At the r2SCAN level, TbCu4Ag [F-43m] shows an energy above the hull (EAH) of 0.0 meV atom⁻¹, a DOS at the Fermi level of 0.54 per eV per atom, a γ_band of 7.62 mJ/(mol K²) and a crystallographic density Dx of 9.74 g/cm^3.
According to r2SCAN, CaB4O7 [Pmn21] has a 50 K vibrational entropy of 4 J/(mol K), a 100 K vibrational entropy of 19 J/(mol K), a 200 K vibrational entropy of 65 J/(mol K), a 298 K vibrational entropy of 114 J/(mol K), a 600 K vibrational entropy of 252 J/(mol K) and a 1000 K vibrational entropy of 384 J/(mol K). As measured, CaB4O7 (P21/c) has a standard entropy of 32.2 cal/(mol K) (298 K).
According to r2SCAN, quasi-harmonic to first order, at constant pressure, with the electrons' part, if any, GeSi2 [R-3m] has a heat capacity at constant pressure at 300 K (r2SCAN) of 62.7 J/(mol K).
At the r2SCAN level, PtZnSi [Pnma] shows an energy above the hull (EAH) of 37 meV atom⁻¹, a cohesive energy Ec of 4.43 eV/atom, a DOS at the Fermi level of 0.21 per eV per atom, a γ_band of 1.47 mJ/(mol K²), a crystallographic density Dx of 10.76 g/cm^3 and a formation energy per atom including spin-orbit coupling of -0.474 eV/atom.
According to r2SCAN, Sc4NiSi8 [Pmm2] has an energy above the hull (EAH) of 69 meV atom⁻¹, a cohesive energy Ec of 5.05 eV/atom, a DOS at the Fermi level of 0.27 per eV per atom, a γ_band of 8.2 mJ/(mol K²) and a crystallographic density Dx of 3.64 g/cm^3.
According to PBEsol+DMFT, CaNi2Sb2O4Se2 [I4/mmm] (uniaxial [110] strain of +1.2%) has a γ of 13.38 mJ/(mol K²).
At the r2SCAN level, LaMg3Ge2 [C2/m] shows an energy above the hull (EAH) of 86 meV atom⁻¹, a cohesive energy Ec of 3.28 eV/atom, a DOS at the Fermi level of 0.41 per eV per atom, a γ_band of 5.76 mJ/(mol K²) and a crystallographic density Dx of 4.40 g/cm^3.
At the PBEsol level, Cu2In2Te3S [C2] shows an orientation-averaged linear thermal expansion coefficient αL(300 K) of 7.080 ppm/K, a mode-averaged Grüneisen parameter at T = 300 K of 0.811, a Cp at 300 K of 192.00 J/(mol K) and a S at 298.15 K of 328.80 J/(mol K).